Computed values

crystal	symmetry	functional	B [GPa]
Cu3TiS4	P-43m	r2SCAN	39.3